Calculated properties

1. C5H13NO (P212121): r2SCAN+rVV10 mean Bader basin volume (C) 8.0 Å³, mean Bader basin volume (H) 6.0 Å³, mean Bader basin volume (O) 16.2 Å³, mean Bader basin volume (N) 14.1 Å³
2. CaCdCl$_{4}$ (P2/m): r2SCAN+rVV10 mean Bader basin volume (Ca) 13.0 Å³, mean Bader basin volume (Cd) 16.1 Å³, mean Bader basin volume (Cl) 31.6 Å³
3. In$_{3}$S$_{4}$ (Fd-3m): DFT (r2SCAN) mean Bader basin volume (In) 18.2 Å³, mean Bader basin volume (S) 28.5 Å³
4. SbAs (R-3m): r2SCAN+rVV10 mean Bader basin volume (Sb) 27.5 Å³, mean Bader basin volume (As) 24.8 Å³
5. Cs2Sc2ZrSe6 (C2/m): r2SCAN+rVV10 mean Bader basin volume (Cs) 36.8 Å³, mean Bader basin volume (Sc) 10.8 Å³, mean Bader basin volume (Zr) 13.4 Å³, mean Bader basin volume (Se) 35.5 Å³
6. Rb2Ca(SeO3)2 (R-3m): DFT (r2SCAN) mean Bader basin volume (Rb) 24.6 Å³, mean Bader basin volume (Ca) 11.9 Å³, mean Bader basin volume (Se) 15.7 Å³, mean Bader basin volume (O) 16.9 Å³
7. Y$_{3}$ScMg$_{6}$ (P2$_{1}$/m): DFT (r2SCAN) mean Bader basin volume (Y) 23.7 Å³, mean Bader basin volume (Sc) 19.8 Å³, mean Bader basin volume (Mg) 27.8 Å³
8. Ca$_{4}$Mg$_{3}$Ir$_{2}$ (C2/m): DFT (r2SCAN) mean Bader basin volume (Ca) 18.8 Å³, mean Bader basin volume (Mg) 20.2 Å³, mean Bader basin volume (Ir) 50.2 Å³
9. Ba2Lu2O5 (Ima2): DFT (r2SCAN) mean Bader basin volume (Ba) 24.4 Å³, mean Bader basin volume (Lu) 13.6 Å³, mean Bader basin volume (O) 16.8 Å³
10. Sn3SeS2 (C2/c): r2SCAN+rVV10 mean Bader basin volume (Sn) 22.5 Å³, mean Bader basin volume (Se) 29.2 Å³, mean Bader basin volume (S) 26.6 Å³
11. Ba$_{3}$SeF$_{3}$ (R-3): r2SCAN+rVV10 mean Bader basin volume (Ba) 29.6 Å³, mean Bader basin volume (Se) 41.3 Å³, mean Bader basin volume (F) 17.6 Å³
12. Sr2LaAgTe4 (P2/m): r2SCAN+rVV10 mean Bader basin volume (Ag) 23.0 Å³, mean Bader basin volume (Sr) 20.4 Å³, mean Bader basin volume (La) 23.4 Å³, mean Bader basin volume (Te) 46.8 Å³
13. Na5CoO2S (P4/mmm): DFT (r2SCAN) mean Bader basin volume (Na) 9.8 Å³, mean Bader basin volume (Co) 35.2 Å³, mean Bader basin volume (O) 18.1 Å³, mean Bader basin volume (S) 45.3 Å³
14. Fe$_{3}$S (I-4): DFT (r2SCAN) mean Bader basin volume (Fe) 11.1 Å³, mean Bader basin volume (S) 15.7 Å³
15. Mg$_{2}$Ni$_{4}$C (I4$_{1}$/amd): DFT (r2SCAN) mean Bader basin volume (Mg) 5.4 Å³, mean Bader basin volume (Ni) 15.5 Å³, mean Bader basin volume (C) 8.2 Å³
16. Sc$_{2}$Cu$_{2}$Ga$_{3}$ (Cmcm): DFT (r2SCAN) mean Bader basin volume (Sc) 12.0 Å³, mean Bader basin volume (Cu) 15.6 Å³, mean Bader basin volume (Ga) 20.4 Å³
17. Cs$_{2}$HoTmSe$_{4}$ (P2/m): r2SCAN+rVV10 mean Bader basin volume (Cs) 36.2 Å³, mean Bader basin volume (Ho) 16.2 Å³, mean Bader basin volume (Tm) 15.4 Å³, mean Bader basin volume (Se) 36.4 Å³
18. W$_{3}$P (I-42m): DFT (r2SCAN) mean Bader basin volume (W) 14.7 Å³, mean Bader basin volume (P) 14.1 Å³
19. ZrTi$_{2}$NiPd$_{3}$As$_{4}$ (Pm): DFT (r2SCAN) mean Bader basin volume (Zr) 13.5 Å³, mean Bader basin volume (Ti) 10.7 Å³, mean Bader basin volume (Ni) 13.0 Å³, mean Bader basin volume (Pd) 17.8 Å³, mean Bader basin volume (As) 20.5 Å³
20. InZrSe$_{2}$ (P-3m1): r2SCAN+rVV10 mean Bader basin volume (In) 28.3 Å³, mean Bader basin volume (Zr) 13.8 Å³, mean Bader basin volume (Se) 28.9 Å³
21. MoZn$_{5}$ (Cmmm): DFT (r2SCAN) mean Bader basin volume (Mo) 16.7 Å³, mean Bader basin volume (Zn) 13.5 Å³
22. Cs$_{3}$K$_{3}$Te$_{2}$Se$_{4}$ (P-62m): r2SCAN+rVV10 mean Bader basin volume (Cs) 41.0 Å³, mean Bader basin volume (K) 24.0 Å³, mean Bader basin volume (Te) 55.8 Å³, mean Bader basin volume (Se) 43.2 Å³
23. Y$_{2}$PtSi$_{2}$ (P4/mbm): DFT (r2SCAN) mean Bader basin volume (Y) 15.5 Å³, mean Bader basin volume (Pt) 27.2 Å³, mean Bader basin volume (Si) 18.8 Å³
24. C21H12ClN3O (P-1): r2SCAN+rVV10 mean Bader basin volume (C) 10.4 Å³, mean Bader basin volume (H) 6.2 Å³, mean Bader basin volume (O) 13.7 Å³, mean Bader basin volume (N) 21.0 Å³, mean Bader basin volume (Cl) 32.5 Å³